First-principles data

1. cubic Fr<sub>2</sub>NaLaBr<sub>6</sub> [Fm-3m, cubic]: r2SCAN+rVV10 highest NQR line (Br) 15.8 MHz
2. orthorhombic Y<sub>3</sub>Ga<sub>2</sub>Sn<sub>2</sub> [Immm, orthorhombic]: DFT-r2SCAN resistivity times mean free path along worst axis 31.1 ×10⁻¹⁶ Ω m²
3. trigonal ordered NbSe<sub>1.75</sub>S<sub>0.25</sub> [P3m1, trigonal]: MACE-MPA-0 (machine-learned potential) (remark: doubtful: it includes the strain energy of another functional's geometry) formation energy -0.84 eV/atom
4. orthorhombic K<sub>2</sub>As<sub>2</sub>P [Fmmm, orthorhombic]: r2SCAN+rVV10 field gradient Vzz (As) -19.6 ×10²¹ V/m², field gradient's asymmetry (As) 0.61, quadrupole coupling size (As) 147 MHz, highest NQR line (As) 78.1 MHz, field gradient Vzz (P) -7.19 ×10²¹ V/m², field gradient's asymmetry (P) 0.84
5. monoclinic KBi(NO<sub>3</sub>)Cl<sub>3</sub> [P2<sub>1</sub>/c, monoclinic]: DFT-r2SCAN quadrupole coupling size (Bi) 207 MHz, highest NQR line (Bi) 33.8 MHz, field gradient Vzz (N) -0.26 ×10²¹ V/m², field gradient's asymmetry (N) 0.79, quadrupole coupling size (N) 0.128 MHz, highest NQR line (N) 0.121 MHz
6. trigonal SrIn<sub>2</sub>Sn<sub>2</sub> [P-3m1, trigonal]: DFT-r2SCAN mean Bader basin volume (Sr) 21.7 Å³, mean Bader basin volume (In) 29.0 Å³, mean Bader basin volume (Sn) 39.4 Å³
7. CmPS3 [P-1]: r2SCAN+rVV10 calculated band gap 2.15 eV
8. non-crystalline Ta–La–O (18.8 at.% Ta, 13.6 at.% La and 67.5 at.% O): r2SCAN+rVV10 (remark: a learned potential made the glass) Cahill-Pohl minimum thermal conductivity at 300 K 0.74 W/(m K), Cahill-Pohl minimum thermal conductivity at high temperature 0.80 W/(m K), longitudinal speed of sound 4.21 km/s, transverse speed of sound 2.15 km/s
9. 6H-Ba<sub>3</sub>ZnIr<sub>2</sub>O<sub>9</sub>: DFT-r2SCAN mean Bader charge (Ba) 1.62 e, mean Bader charge (Zn) 1.45 e, mean Bader charge (Ir) 1.89 e, mean Bader charge (O) -1.12 e
10. NpMn2Si2 [I4/mmm]: DFT-r2SCAN states at the Fermi level 0.28 per eV per atom
11. monoclinic Ag<sub>2</sub>Hf<sub>2</sub>NbPO<sub>10</sub> [C2, monoclinic]: DFT-r2SCAN (remark: doubtful) hole mass (harmonic mean over directions) 4.589 m_e
12. Im-3m K(100) on R-3c LaAlO3(01-12), fit 3: r2SCAN+rVV10 shortest distance across 2.69 Å